{"formula": "WMo3Te2Se6", "sg": "P3m1", "xc": "HSE06 hybrid DFT", "theoretical band-gap energy [eV]": 0.89}
{"formula": "SnZn2SiP4", "sg": "I-4", "xc": "HSE06 hybrid DFT", "theoretical band-gap energy [eV]": 1.94}
{"formula": "ScZrCoIr", "sg": "F-43m", "xc": "r2SCAN meta-GGA", "mean Bader charge on scandium atoms [e]": 1.58, "mean Bader charge on zirconium atoms [e]": 1.59, "mean Bader charge on cobalt atoms [e]": -0.78, "mean Bader charge on iridium atoms [e]": -2.38}
{"formula": "AlIn2P2As", "sg": "I-4m2", "xc": "DFT (PBEsol)", "remark": "doubtful", "average high-frequency dielectric constant": 11.42, "orientation-averaged phonon thermal conductivity at 300 K [W/(m K)]": 18.80, "phonon thermal conductivity perpendicular to the c-axis at 300 K [W/(m K)]": 21.73, "average lattice thermal conductivity of the isotopically pure crystal at 300 K [W/(m K)]": 18.83, "mean long-wavelength refractive index": 3.379}
{"formula": "Ti6Sn4W3MoO32", "sg": "P1", "xc": "r2SCAN+rVV10", "K0 [GPa]": 148}
{"formula": "GaBe2NiFe2(101) surface", "sg": "P4/mmm", "xc": "r2SCAN meta-GGA", "surface energy per unit area [J m⁻²]": 2.03}
{"formula": "PtMo2C(10-10) surface", "sg": "P-3m1", "case": "d_slab = 7.5 Å", "xc": "r2SCAN+SOC", "electronic DOS in a window of about ±0.2 eV centered on the Fermi energy [states/eV per atom]": 0.616}
{"formula": "AlHfY", "sg": "P4/nmm", "xc": "r2SCAN meta-GGA", "remark": "metallic, and in good metals electrons carry most of the heat", "electron thermal conductivity ke at 300 K (WF law) [W/(m K)]": 9.5, "bulk/shear modulus ratio": 2.00, "speed of longitudinal sound waves [km/s]": 4.24, "shear sound velocity [km/s]": 2.32, "average elastic wave velocity vm [km/s]": 2.59, "ΘD [K]": 265, "lower limit of lattice thermal conductivity [W/(m K)]": 0.58}
{"formula": "Sn4Ni8CaSr", "sg": "I422", "case": "under biaxial strain of +2.4% in the (110) plane, other dimensions fixed", "xc": "r2SCAN meta-GGA", "average nearest-neighbour interatomic distance [Å]": 2.620, "shortest Ca–X distance (X in the first shell) [Å]": 3.075, "largest Ca–ligand distance in the first coordination shell [Å]": 3.146}
{"formula": "Ga2AsP(100) (P-4m2) [zincblende (110)] covered by AgLaOS(001) (P4/nmm)", "xc": "r2SCAN+rVV10", "shortest film–substrate distance [Å]": 2.34, "interface dipole [eV]": -0.93}
{"formula": "Ni3Pt4Cu", "sg": "I4/mmm", "xc": "MACE-MPA-0 (machine-learned potential)", "mean atomic volume [Å^3/atom]": 13.5}
{"formula": "Li2MnVP2O10H2", "sg": "P-1", "xc": "r2SCAN+U shifted to the HSE06 gap", "long-wavelength refractive index": 1.80, "electronic part of the relative permittivity (εel)": 3.24, "refractive index n (λ = 589 nm)": 1.88, "long-wavelength Δn": 0.135, "Δn at 589 nm": 0.255, "lowest photon energy with direct absorption coefficient α_dir ≥ 1 μm⁻¹ [eV]": 2.74}
{"formula": "AlInAg2O4", "sg": "P-3m1", "xc": "r2SCAN meta-GGA", "mean atomic volume [Å^3/atom]": 12.8}
{"formula": "BeS1−xSex (x = 0.754)", "sg": "F-43m", "case": "random solid solution", "xc": "r2SCAN meta-GGA", "heat of mixing [meV per atom]": 9.6, "enthalpic interaction parameter [eV per shared site]": 0.103, "crystal density [g/cm^3]": 3.85, "(V − V_Vegard)/V_Vegard [%]": 0.0}
{"formula": "NiP2O7", "sg": "P2_1", "xc": "r2SCAN+U", "C44 [GPa]": 82.0, "C55 [GPa]": 48.5, "C66 [GPa]": 76.9, "C15 [GPa]": -19.3, "C25 [GPa]": -29.0, "C35 [GPa]": -12.3}
{"formula": "BeHgSe2", "sg": "I-42d", "xc": "r2SCAN meta-GGA", "gravimetric heat capacity (T = 300 K) [J g⁻¹ K⁻¹]": 0.245}
{"formula": "SnPbCdZnK2Rb2", "sg": "Cm", "case": "SL with (m, n) = (1, 1)", "xc": "optB88-vdW", "remark": "doubtful: it includes the strain energy of another functional's geometry", "ΔHf [eV atom⁻¹]": -0.26}
{"formula": "SrBi2O4(100) (C2/m) covered by In(101) (I4/mmm)", "xc": "r2SCAN+rVV10", "remark": "this method failed a lab check: work of separation", "W_sep [J m⁻²]": 0.365}
{"formula": "CrAl2Li3O6", "sg": "C2/m", "xc": "r2SCAN+U", "m* of holes at 12° from the a-axis [mₑ]": 2.7, "mh* (12° from c*) [mₑ]": 9.3, "m*h,b [mₑ]": 11}
{"formula": "Zr2TiNi4P4", "sg": "Pm", "xc": "r2SCAN meta-GGA", "ε2^inter(3 eV)": 14, "ε2^inter(5 eV)": 9.9}
{"formula": "MnN2H6Br2", "sg": "C2/m", "xc": "HSE06 hybrid DFT", "magnitude of the largest Mn magnetic moment within atomic spheres [μ_B]": 4.23}
{"formula": "Cu5Ni", "sg": "C2/m", "xc": "r2SCAN meta-GGA", "worst-axis ρ0λ [×10⁻¹⁶ Ω m²]": 7.90}
{"formula": "Ca4Si2O7F2", "sg": "P21/c", "case": "Cl on O's site, site 4e at 0.3 0.54 0.84", "xc": "HSE06 hybrid DFT", "charge-state transition level (+1/-1) referenced to the VBM [eV]": 5.21, "charge-state transition level (+1/-1) under the CBM [eV]": 1.24}
{"formula": "open-framework Si (Si24)", "sg": "Cmcm", "case": "+2.25% shear strain between [010] and [001]", "xc": "r2SCAN+rVV10", "E_strained − E_unstrained [meV per atom]": 1.212, "tangential stress [GPa]": 0.799}
{"formula": "hexagonal La2O3", "sg": "P-3m1", "case": "N on O's site next to Sr on La's site", "xc": "HSE06 hybrid DFT", "remark": "N_O–Sr_La(+6) may not be converged; the host may rearrange around N_O(+7); N_O(+7) may not be converged; the host may rearrange around Sr_La(+1)", "Eb (Fermi level at the host's own trapped hole's level, positive = bound) [eV]": 0.71}
{"formula": "Ca2MgN2", "sg": "C2/m", "case": "+0.5% biaxial strain in the (001) plane", "xc": "AM05", "mean atomic volume [Å^3/atom]": 17.2}
{"formula": "Bi0.44Te0.56O1.78 glass", "xc": "r2SCAN+rVV10", "remark": "a learned potential made the glass; this method failed its lab check; its conductivities tend to be low", "harmonic Allen-Feldman heat conductivity at 300 K [W/(m K)]": 0.464, "thermal diffusivity at 300 K [mm²/s]": 0.229}
{"formula": "Tl3Y2ScTe6", "sg": "C2/m", "xc": "r2SCAN+rVV10", "ΔHf [eV atom⁻¹]": -1.18}
{"formula": "C11H10Cl2N2NiO", "sg": "P-1", "xc": "r2SCAN+rVV10", "hole eff. mass (9° from [1−10]) [mₑ]": 2.1, "mh* (17° from c*) [mₑ]": 3.9, "hole eff. mass (13° from [111]) [mₑ]": 14}
{"formula": "Sc7Au6AgO14", "sg": "P-1", "xc": "the study of doping limits (r2SCAN, against HSE06's band edges)", "depth of the n-type pinning level below the bottom of the conduction band [eV]": 1.94, "p-type Fermi-level pinning energy above the valence-band maximum [eV]": -1.36}
{"formula": "Ni3Si(110) (Pm-3m)/KZnF3(110) (Pm-3m)", "xc": "r2SCAN+rVV10 with HSE06 band edges", "remark": "this method failed a lab check: a barrier's change between two metals on one substrate", "n-type SBH [eV]": 2.08, "p-type SBH [eV]": 4.30}
{"formula": "SnAl2Te", "sg": "I-42d", "xc": "r2SCAN+rVV10", "electron effective mass in the ab plane [mₑ]": 0.47, "electron effective mass along c [mₑ]": 0.33}